| Formula | Space group | Functional | Unit-cell volume (Z = 2) [Å³] |
|---|---|---|---|
| Nb3C2P | P6_3/mmc | N12 | 146.3 |